CoRu5Al6 [Immm]
functional: DFT-r2SCAN
average Bader charge of Co: -1.12 e
average Bader charge of Ru: -2.23 e
average Bader charge of Al: 2.05 e

cubic Nb24LiO24 [Pm-3m], without spin polarization
functional: DFT-r2SCAN
average volume per atom: 12.3 Å^3/atom